| crystal | space group | method | remark | magnetic moment [μB per formula unit] |
|---|---|---|---|---|
| AlCoFe | I4mm, #107 | r²SCAN | another spin order may be lower | 4.10 |
| Sn2Au2MgY | P-4m2, #115 | r²SCAN | - | 0.00 |
| BaCoSi | P4/nmm | PBEsol | doubtful | 0.17 |
| Al3CO2 | P21/c, #14 | r²SCAN+rVV10 | - | 0.00 |
| Au2TeS2 | C2/m, #12 | r²SCAN+rVV10 | - | 0.00 |
| PuMgBa2O6 | Fm-3m, #225 | r²SCAN | the magnetic order is undecided | 0.00 |
| MoBrCl3 | P-1 | r²SCAN+U+rVV10 | - | 0.00 |
| FeMnV2 | Fm-3m, #225 | r²SCAN | - | 1.0 |